With r2SCAN, we obtain for La2NiCu3Sn4 (P-4m2) a mean Bader basin volume V_Bader of La of 23.3 Å³, a mean Bader basin volume V_Bader of Ni of 16.8 Å³, a mean Bader basin volume V_Bader of Cu of 16.9 Å³ and a mean Bader basin volume V_Bader of Sn of 24.5 Å³.
Calculations on CaLa2FeO6 (P-1) with r2SCAN+U yield a mean Bader basin volume V_Bader of Ca of 10.3 Å³, a mean Bader basin volume V_Bader of La of 18.4 Å³, a mean Bader basin volume V_Bader of Fe of 6.6 Å³ and a mean Bader basin volume V_Bader of O of 12.5 Å³.
With r2SCAN, we obtain for CoNi9Pt2 (P4/mmm) a mean Bader basin volume V_Bader of Co of 10.4 Å³, a mean Bader basin volume V_Bader of Ni of 10.4 Å³ and a mean Bader basin volume V_Bader of Pt of 16.6 Å³.
Calculations on Sr2PdCu4Sb3 (P-4m2) with r2SCAN yield a mean Bader basin volume V_Bader of Sr of 18.8 Å³, a mean Bader basin volume V_Bader of Pd of 22.1 Å³, a mean Bader basin volume V_Bader of Cu of 16.1 Å³ and a mean Bader basin volume V_Bader of Sb of 28.7 Å³.
Calculations on Ca5Au2Ge (I4/mcm) with r2SCAN yield a mean Bader basin volume V_Bader of Ca of 16.6 Å³, a mean Bader basin volume V_Bader of Au of 41.6 Å³ and a mean Bader basin volume V_Bader of Ge of 55.7 Å³.
With r2SCAN, we obtain for Ba2Pt9Ga16 (Immm) a mean Bader basin volume V_Bader of Ba of 24.1 Å³, a mean Bader basin volume V_Bader of Pt of 23.1 Å³ and a mean Bader basin volume V_Bader of Ga of 14.1 Å³.
Calculations on Sr2SeAt2 (P-3m1) with r2SCAN+rVV10 yield a mean Bader basin volume V_Bader of Sr of 20.3 Å³, a mean Bader basin volume V_Bader of Se of 43.7 Å³ and a mean Bader basin volume V_Bader of At of 57.6 Å³.
With r2SCAN, we obtain for RbAu(IO3)4 (C2) a mean Bader basin volume V_Bader of Rb of 25.2 Å³, a mean Bader basin volume V_Bader of Au of 19.1 Å³, a mean Bader basin volume V_Bader of I of 17.0 Å³ and a mean Bader basin volume V_Bader of O of 15.7 Å³.
With r2SCAN+rVV10, we obtain for Ba2Au2AsP (P-6m2) a mean Bader basin volume V_Bader of Ba of 25.7 Å³, a mean Bader basin volume V_Bader of Au of 26.8 Å³, a mean Bader basin volume V_Bader of As of 26.7 Å³ and a mean Bader basin volume V_Bader of P of 25.7 Å³.
With r2SCAN, we obtain for dhcp Al (P63/mmc) a mean Bader basin volume V_Bader of Al of 16.0 Å³.
Calculations on Sc6Co5 (Immm) with r2SCAN yield a mean Bader basin volume V_Bader of Sc of 11.8 Å³ and a mean Bader basin volume V_Bader of Co of 22.4 Å³.
Calculations on Hf4SiC2 (Cmcm) with r2SCAN yield a mean Bader basin volume V_Bader of Hf of 13.8 Å³, a mean Bader basin volume V_Bader of Si of 23.7 Å³ and a mean Bader basin volume V_Bader of C of 14.5 Å³.